formula, symmetry, theory, result
C15 YCo2, -, DFT (PBE), unit cell volume 370.0 Å³; number of atoms in the cell 24
Ge2N2O, Cmc2_1, DFT (PBE), unit cell volume 285.8 Å³; number of atoms in the cell 20; volume per atom 14.29 Å³
Ta2N3F, P-1, DFT (r2SCAN), unit cell volume 136.8 Å³; number of formula units Z 2
BaTi5O11 (barium pentatitanate), P2_1/c, DFT (LDA), unit cell volume 771.1 Å³; number of atoms in the cell 68; volume per atom 11.34 Å³
Na3Ga3Te2O12, R-3c, DFT (r2SCAN), unit cell volume (hexagonal axes) 1627 Å³; number of atoms in the cell 120
NiCu2, C2/m, SevenNet-0 (machine-learned potential), unit cell volume 137.5 Å³; number of atoms in the cell 12
TaNb3TiN5, P3m1, DFT (PBEsol), unit cell volume (10 atoms) 104.3 Å³
CdHg3S3Te, Pmn2_1, HSEsol, unit cell volume 431.3 Å³; number of formula units Z 2
Ni3PdIn2, I4mm, DFT (PBEsol), unit cell volume (12 atoms) 179.5 Å³
SrCuScSe3, Pnma, DFT (r2SCAN), unit cell volume (24 atoms) 559.2 Å³
HfCl4 (hafnium tetrachloride), P2/c, PBE+D3(BJ), unit cell volume (Z = 2) 272.7 Å³; volume per atom 27.27 Å³
LiZn4P3, I-4m2, r2SCAN+rVV10, unit cell volume (Z = 2) 288.5 Å³
KTi5O4Te2, P4/mmm, DFT (r2SCAN), unit cell volume 207.0 Å³; number of formula units Z 1; volume per atom 17.25 Å³
CsNdO2, P6_3/mmc, DFT (r2SCAN), unit cell volume (Z = 2) 161.9 Å³
WMoSe4, P-6m2, r2SCAN+rVV10, unit cell volume 124.3 Å³; number of formula units Z 1; volume per atom 20.72 Å³
CaNi2AsP, I4mm, DFT (r2SCAN), unit cell volume (Z = 2) 151.9 Å³